magnesium zinc germanide (MgZn7Ge4) in P-43m; WC; unit cell volume: 215.9 Å³; number of formula units Z: 1; volume per atom: 18.00 Å³
magnesium cobalt palladium oxide (MgCoPdO4) in Imma; r2SCAN+U; unit cell volume: 310.2 Å³; number of atoms in the cell: 28; volume per atom: 11.08 Å³
Mg3Hf3NiPd5 in Cmm2; r2SCAN; unit cell volume (24 atoms): 409.3 Å³; volume per atom: 17.05 Å³
SnGe2N4 in Fd-3m; LDA; unit cell volume (Z = 8): 619.6 Å³
potassium nickel palladium fluoride (K2NiPdF6) in I4/m; PBE; unit cell volume (Z = 2): 293.4 Å³
RuNiGeSi in P2_1; PBE; unit cell volume: 104.4 Å³; number of formula units Z: 2; volume per atom: 13.05 Å³
Mo-Pd compound MoPd3 in R-3m; TM; unit cell volume (hexagonal axes): 177.9 Å³; number of formula units Z: 3; volume per atom: 14.83 Å³
Mg-Zr-Sc-Ru compound MgZr2ScRu2 in I4mm; PET-MAD-S 1.6 (machine-learned potential); unit cell volume: 455.0 Å³; number of formula units Z: 4
Ni5Pb in Cmmm; PBEsol; unit cell volume (12 atoms): 146.5 Å³
Y-Pd-In-Sn compound Y3Pd3In2Sn in Amm2; r2SCAN; unit cell volume (Z = 2): 390.4 Å³; volume per atom: 21.69 Å³
lutetium oxyhydroxide (LuO(OH)) in Pnma; r2SCAN; unit cell volume (Z = 4): 181.9 Å³; volume per atom: 11.37 Å³
Ba5SSe4 in Immm; r2SCAN; unit cell volume (20 atoms): 719.9 Å³; volume per atom: 35.99 Å³
TaWMo in P3m1; PET-OMat-S (machine-learned potential); unit cell volume (Z = 1): 49.87 Å³; volume per atom: 16.62 Å³
Ba-Eu-Ca compound BaEu4Ca in P4/mmm; PBEsol; unit cell volume: 248.6 Å³; number of formula units Z: 1; volume per atom: 41.43 Å³
tungsten molybdenum nitride (WMoN2) in P3m1; PET-OMAD-S (machine-learned potential); unit cell volume: 45.99 Å³; number of formula units Z: 1; volume per atom: 11.50 Å³
delafossite AgScO2; r2SCAN; unit cell volume (hexagonal axes, 12 atoms): 165.4 Å³; volume per atom: 13.78 Å³
titanium platinum silicide (TiPt2Si6) in P-3m1; OFR2; unit cell volume: 144.2 Å³; number of formula units Z: 1; volume per atom: 16.02 Å³
zirconium diselenide (ZrSe2) in P4_2/nmc; PET-MAD-S 1.6 (machine-learned potential); unit cell volume: 147.2 Å³; number of formula units Z: 2
cesium manganese chloride (Cs3Mn2Cl9) in Cm; r2SCAN+U+rVV10; unit cell volume (Z = 2): 796.3 Å³
rubidium calcium magnesium antimonide (Rb2CaMgSb2) in P-4m2; PBEsol; unit cell volume (6 atoms): 217.7 Å³
neodymium manganese germanide (NdMnGe) in P4/nmm; PBEsol (remark: not the ground state); unit cell volume: 114.1 Å³; number of atoms in the cell: 6
TaV5CN5 in P3m1; r2SCAN; unit cell volume: 108.6 Å³; number of atoms in the cell: 12
barium lutetium ruthenium oxide (Ba2LuRuO6) in P4/mmm; r2SCAN; unit cell volume: 144.6 Å³; number of formula units Z: 1
Cd2As2O5 in P-3m1; PBE+D3(BJ); unit cell volume (9 atoms): 118.4 Å³
triuranium octaoxide (U3O8) in C2/m; r2SCAN+U; unit cell volume: 305.8 Å³; number of formula units Z: 2
MgIn2S2Te2 in C2; PBEsol; unit cell volume (Z = 2): 416.5 Å³
Ba6Bi3O2 in I4/mmm; r2SCAN; unit cell volume: 814.5 Å³; number of atoms in the cell: 22
copper mercury sulfide (Cu2Hg3S4) in Pbcn; r2SCAN+rVV10; unit cell volume: 785.2 Å³; number of atoms in the cell: 36
CaMgOS in R3m; MACE-MPA-0+D3(BJ) (machine-learned potential) (remark: doubtful: the cell's symmetry or starting geometry may have kept it from a lower structure); unit cell volume (hexagonal axes, Z = 3): 183.9 Å³
cobalt indium antimonide (Co6InSb) in P4/mmm; PET-OMat-S (machine-learned potential); unit cell volume (8 atoms): 104.1 Å³
Ba4SI3 in P2/c; r2SCAN; unit cell volume: 643.2 Å³; number of atoms in the cell: 16
AsSeF in P6_3mc; HSE06; unit cell volume: 125.9 Å³; number of formula units Z: 2